DFT results

Calculations on BaPbP2O7 [Pnma] with r2SCAN yield a VB1–VB2 splitting of 0.00 eV.